Crystal; Symmetry; Method; Remark; Result
Ca7Ru2O12; R32, No. 155; HSE06; -; "cell volume V (hexagonal axes) 820.9 Å³; number of atoms in the cell 63"
Ru2Co5Ge2Si2; P3m1, No. 156; PBEsol; -; "volume of the conventional unit cell 136.5 Å³; number of atoms in the cell 11; volume per atom 12.41 Å³"
RuIr2Ge; Fm-3m; PBEsol; -; "cell volume (Z = 4) 229.0 Å³; volume per atom 14.31 Å³"
NbMo2Se2Te4; P3m1; r2SCAN+rVV10; -; "unit cell volume 226.6 Å³; number of formula units Z 1"
IrRhAl2; P4/mmm; r2SCAN; -; cell volume V (4 atoms) 53.33 Å³
Ba3P3O10Cl; Pca21; PBE0; -; unit cell volume (68 atoms) 1148 Å³
TiRu3; I4/mmm; PBE+SOC; -; "conventional cell volume 114.0 Å³; number of formula units Z 2; volume per atom 14.25 Å³"
La2Rh2In; P4/mbm; PBEsol; -; "conventional cell volume (10 atoms) 225.2 Å³; volume per atom 22.52 Å³"
Ti10CdIn; C2/m, No. 12; r2SCAN; -; unit-cell volume (Z = 2) 425.8 Å³
CrSi2; P6422; PBE; -; volume of the conventional unit cell (Z = 3) 106.9 Å³
Hf2ZrCo4Ge2Si2; Immm; r2SCAN+rVV10; -; "unit cell volume 307.9 Å³; number of atoms in the cell 22; volume per atom 14.00 Å³"
Fe2CoMn3; P2/m, No. 10; PBEsol; "not the ground state; doubtful"; cell volume V (Z = 1) 60.36 Å³
Zr2Te3SeCl4; Cm, No. 8; r2SCAN; -; "cell volume V (Z = 2) 600.0 Å³; volume per atom 30.00 Å³"
silver cyanide; R3m, No. 160; r2SCAN+rVV10; -; cell volume (hexagonal axes, 9 atoms) 150.2 Å³
Cd3Al2Te6; R3, No. 146; PBEsol; -; "cell volume (hexagonal axes) 1096 Å³; number of atoms in the cell 33"
zinc thioaluminate; P-42m, No. 111; MACE-MPA-0 (machine-learned potential); -; unit-cell volume (7 atoms) 147.9 Å³
AlB2-type beryllium diboride; -; r2SCAN; -; "unit cell volume 21.39 Å³; number of formula units Z 1"
Au4In3Sb; Pmm2, No. 25; r2SCAN; -; "volume of the unit cell 172.8 Å³; number of atoms in the cell 8"
terbium disulfide; P4/nmm, No. 129; r2SCAN+rVV10; -; unit cell volume (6 atoms) 118.1 Å³
Ag2AuRhS4; Pbam; HSE06; -; "cell volume V 317.8 Å³; number of atoms in the cell 16"
Ba4Pt3Si; P-6m2, No. 187; r2SCAN; -; "conventional cell volume 290.1 Å³; number of formula units Z 1; volume per atom 36.26 Å³"
ZnCdH4F8; F222, No. 22; PBEsol; -; volume of the unit cell (56 atoms) 526.9 Å³
Ir2NbSi; Cmcm, No. 63; r2SCAN; -; unit cell volume (16 atoms) 236.2 Å³
Sc6TcTl2; P-62m; r2SCAN; -; volume of the unit cell (9 atoms) 203.8 Å³